bismuth arsenide (space group R3m) was studied in mBJ, where its calculated mBJ band gap indirectness (E_dir − Eg) equals 0.24 eV. Within mBJ, Cs2 Pb1 Sn1 (space group Pmmn) is found to have a calculated mBJ band gap indirectness (E_dir − Eg) of 0.09 eV. brannerite-type CdV2O6 (space group C2/m) was studied in mBJ, where its calculated mBJ band gap indirectness (E_dir − Eg) equals 0.06 eV. Cl3 Cs1 Sc1 (space group P6₃/mmc) was studied in mBJ, where its calculated mBJ band gap indirectness (E_dir − Eg) equals 0.00 eV. Within mBJ, C2 Li1 N4 Sc1 (space group P2/m) is found to have a calculated mBJ band gap indirectness (E_dir − Eg) of 0.05 eV. Within mBJ, GaTaO4 (space group Cmmm) is found to have a calculated mBJ band gap indirectness (E_dir − Eg) of 0.00 eV. Within mBJ, C6 Cl8 Mg3 Na2 (space group P-3m1) is found to have a calculated mBJ band gap indirectness (E_dir − Eg) of 0.00 eV.